* Y₃SbAs₂ (space group P3̄m1): r2SCAN+rVV10 mean Bader basin volume (Y) 15.9 Å³, mean Bader basin volume (Sb) 39.9 Å³, mean Bader basin volume (As) 34.3 Å³